First-principles data

| Compound | Symmetry | System | Functional | Remark | Result |
|---|---|---|---|---|---|
| Bi3Al5O12 | Ia-3d | magnesium-for-aluminum substitution (Mg_Al), 16a site at x = 0, y = 0, z = 0, growth conditions giving the lowest defect formation energy | r2SCAN with HSE06 band edges | further charges may be stable | formation energy with the Fermi level at midgap -0.79 eV |
| SrCa10Mg2 | Fmmm | - | r2SCAN | - | magnetic moment 0.1 μB per atom |